At the r2SCAN+rVV10 level, monoclinic C₁₂H₂AgCl₂N₄ in #13 shows a free-carrier plasma energy without interband screening of 0.83 eV, a lowest principal unscreened plasma frequency of 0.29 eV, a position of the lowest plasmon resonance of 0.73 eV, an interband transition threshold of 1.39 eV, a transparency window width above the plasmon energy of 0.66 eV and a solar absorptance α_s (opaque) of 78 %. At the r2SCAN level, monoclinic Na₂Ru₃O₈ in #12 shows a V/N of 12.6 Å³/atom. At the r2SCAN level, tetragonal MgZn₂WN₄ in #121 (T/K = 600) shows a cubic anharmonic force as a percentage of the harmonic force at classical thermal displacements of 22, a percentage contribution of four-phonon processes to the scattering of heat-carrying phonons of 11 and a Wigner coherence term as a percentage of total κ_L of 2. At the r2SCAN level, hexagonal Cs₂NaGaF₆ shows a maximum directional lattice thermal conductivity at room temperature from the Boltzmann transport equation with r2SCAN of 1.24 W/m-K. At the r2SCAN+rVV10 level, triclinic AuPS₄ in #2 shows an elastic tensor component C45 of -16.1 GPa, an elastic tensor component C46 of -13.2 GPa and an elastic tensor component C56 of 11.1 GPa. According to r2SCAN, hexagonal LiAu₃Sn₄ in #186 has a compression modulus of 72 GPa. According to r2SCAN+rVV10, Sr6IrBi2 in P-62m has a fractional change in magnetic moment per fractional change in volume of 1.93 and a bulk modulus of elasticity of 33.1 GPa. At the HSE06 level, monoclinic LiSO₃Cl in #12 shows a calculated minimum direct energy gap of 6.44 eV and a calculated band gap including spin-orbit coupling of 6.44 eV.